{"formula": "Hf5Co6Al", "sg": "Immm, orthorhombic", "xc": "r²SCAN", "hull distance [meV/atom]": 26, "cohesive energy per atom [eV per atom]": 5.75, "density of states at the Fermi energy [per eV per atom]": 0.32, "bare electronic specific heat coefficient γ [mJ/(mol K²)]": 9.1, "theoretical density [g/cc]": 11.58, "ΔHf (incl. SOC) [eV per atom]": -0.442}
{"formula": "MgPt5", "sg": "Cmmm, orthorhombic", "xc": "r²SCAN", "hull distance [meV/atom]": 1, "cohesive energy per atom [eV per atom]": 5.46, "density of states at the Fermi energy [per eV per atom]": 0.74, "bare electronic specific heat coefficient γ [mJ/(mol K²)]": 10.44, "theoretical density [g/cc]": 18.21, "ΔHf (incl. SOC) [eV per atom]": -0.415}